Simulation summary

Within r2SCAN+rVV10, C16H11BrO2 [P-1] is found to have a nearest neighbours (C–H) of 1.08 Å, a nearest neighbours (C–O) of 1.21 Å, a nearest neighbours (C–C) of 1.34 Å and a nearest neighbours (C–Br) of 1.90 Å. La6Sb3AsP2 [C2/m] was studied in r2SCAN+rVV10, where its nearest neighbours (La–P) equals 3.06 Å, its nearest neighbours (La–As) equals 3.10 Å and its nearest neighbours (La–Sb) equals 3.22 Å. Sr2MnZn3Ge4 [P-4m2] was studied in r2SCAN meta-GGA, where its nearest neighbours (Zn–Ge) equals 2.51 Å, its nearest neighbours (Mn–Ge) equals 2.61 Å and its nearest neighbours (Sr–Zn) equals 3.32 Å. Within r2SCAN+rVV10, RbAgUS3 [Cmcm] is found to have a nearest neighbours (Ag–S) of 2.47 Å, a nearest neighbours (U–S) of 2.75 Å and a nearest neighbours (Rb–S) of 3.32 Å. Tl3AgMg2F9 [C2/m] was studied in r2SCAN meta-GGA, where its nearest neighbours (Mg–F) equals 1.99 Å, its nearest neighbours (Ag–F) equals 2.07 Å and its nearest neighbours (Tl–F) equals 2.86 Å. Within r2SCAN meta-GGA, ZnTiN2 [Pna21] is found to have a nearest neighbours (Ti–N) of 1.92 Å and a nearest neighbours (Zn–N) of 2.04 Å. Within r2SCAN meta-GGA, Sc6Si2Te3Se [C2/m] is found to have a nearest neighbours (Sc–Si) of 2.63 Å, a nearest neighbours (Sc–Se) of 2.77 Å and a nearest neighbours (Sc–Te) of 2.94 Å. Within r2SCAN meta-GGA, Ce3PuO8 [R-3m] is found to have a nearest neighbours (Pu–O) of 2.34 Å and a nearest neighbours (Ce–O) of 2.35 Å. Within r2SCAN meta-GGA, ordered Hf0.5Ti1.5As [I4mm] is found to have a nearest neighbours (Ti–Ti) of 2.62 Å, a nearest neighbours (Ti–As) of 2.66 Å and a nearest neighbours (Hf–As) of 2.69 Å. Within r2SCAN meta-GGA, Mg5RuZn6 [Cmmm] is found to have a nearest neighbours (Ru–Zn) of 2.63 Å and a nearest neighbours (Mg–Zn) of 2.68 Å. Within r2SCAN meta-GGA, AcGeF7 [P21/m] is found to have a nearest neighbours (Ge–F) of 1.79 Å and a nearest neighbours (Ac–F) of 2.47 Å. Within r2SCAN meta-GGA, Y6MgSn2S14 [P3] is found to have a nearest neighbours (Sn–S) of 2.37 Å, a nearest neighbours (Mg–S) of 2.54 Å and a nearest neighbours (Y–S) of 2.71 Å. Within r2SCAN meta-GGA, Sr8PdGa2 [C2/m] is found to have a nearest neighbours (Sr–Ga) of 3.23 Å and a nearest neighbours (Sr–Pd) of 3.29 Å. ThSi2-type YSi2 was studied in r2SCAN meta-GGA, where its nearest neighbours (Si–Si) equals 2.34 Å and its nearest neighbours (Y–Si) equals 3.06 Å. C9H14CdN3NaO10 [P-1] was studied in r2SCAN+rVV10, where its nearest neighbours (O–H) equals 0.97 Å, its nearest neighbours (C–H) equals 1.09 Å, its nearest neighbours (C–O) equals 1.22 Å, its nearest neighbours (C–N) equals 1.35 Å, its nearest neighbours (Cd–N) equals 2.21 Å and its nearest neighbours (Na–O) equals 2.33 Å. Within r2SCAN meta-GGA, LuNiAl [P-62m] is found to have a nearest neighbours (Ni–Al) of 2.49 Å and a nearest neighbours (Lu–Ni) of 2.79 Å. Bi34Ir3Br37 [P1] was studied in r2SCAN+rVV10, where its nearest neighbours (Bi–Ir) equals 2.67 Å, its nearest neighbours (Bi–Br) equals 2.88 Å and its nearest neighbours (Bi–Bi) equals 2.96 Å. Within r2SCAN+rVV10, K2GeSeS2 [P-1] is found to have a nearest neighbours (Ge–S) of 2.16 Å, a nearest neighbours (Ge–Se) of 2.29 Å and a nearest neighbours (K–S) of 3.20 Å. Cs5NpO5 [C2/m] was studied in r2SCAN+rVV10, where its nearest neighbours (Np–O) equals 2.01 Å and its nearest neighbours (Cs–O) equals 2.93 Å. SrCu2CdF8 [I-4] was studied in r2SCAN meta-GGA, where its nearest neighbours (Cu–F) equals 1.89 Å, its nearest neighbours (Cd–F) equals 2.29 Å and its nearest neighbours (Sr–F) equals 2.43 Å. Within r2SCAN meta-GGA, Rh3Zn2In [P4/mmm] is found to have a nearest neighbours (Rh–Zn) of 2.60 Å and a nearest neighbours (Rh–In) of 2.73 Å. K2WF6 [C2/m] was studied in r2SCAN+U, where its nearest neighbours (W–F) equals 1.96 Å and its nearest neighbours (K–F) equals 2.75 Å. ScCo6Ge4 [P-6m2] was studied in r2SCAN meta-GGA, where its nearest neighbours (Co–Ge) equals 2.30 Å and its nearest neighbours (Sc–Ge) equals 2.86 Å. PbIn2NpBr8 [P2/m] was studied in r2SCAN+rVV10, where its nearest neighbours (Np–Br) equals 2.71 Å, its nearest neighbours (Pb–Br) equals 3.00 Å and its nearest neighbours (In–Br) equals 3.03 Å. CrV2Cl6 [P-1] was studied in r2SCAN+U+rVV10, where its nearest neighbours (Cr–Cl) equals 2.38 Å and its nearest neighbours (V–Cl) equals 2.48 Å. CsSn3Cl8 [Cm] was studied in r2SCAN+rVV10, where its nearest neighbours (Sn–Cl) equals 2.47 Å and its nearest neighbours (Cs–Cl) equals 3.40 Å. Pd14PtIn [Amm2] was studied in r2SCAN meta-GGA, where its nearest neighbours (Pd–Pt) equals 2.76 Å, its nearest neighbours (Pd–In) equals 2.77 Å and its nearest neighbours (Pd–Pd) equals 2.77 Å. Within r2SCAN meta-GGA, Li4Er3TmS8 [R-3m] is found to have a nearest neighbours (Tm–S) of 2.69 Å, a nearest neighbours (Er–S) of 2.70 Å and a nearest neighbours (Li–S) of 2.71 Å. CsInAl2Br8 [R-3] was studied in r2SCAN+rVV10, where its nearest neighbours (Al–Br) equals 2.30 Å, its nearest neighbours (In–Br) equals 3.30 Å and its nearest neighbours (Cs–Br) equals 3.74 Å. Na2Dy2B2TeO10 [P21/c] was studied in r2SCAN meta-GGA, where its nearest neighbours (B–O) equals 1.35 Å, its nearest neighbours (Te–O) equals 1.90 Å, its nearest neighbours (Dy–O) equals 2.20 Å and its nearest neighbours (Na–O) equals 2.31 Å. Within r2SCAN meta-GGA, SmIrIn [P-62m] is found to have a nearest neighbours (Ir–In) of 2.77 Å and a nearest neighbours (Sm–Ir) of 3.04 Å. Within r2SCAN meta-GGA, Hf3Fe [Immm] is found to have a nearest neighbours (Hf–Fe) of 2.62 Å.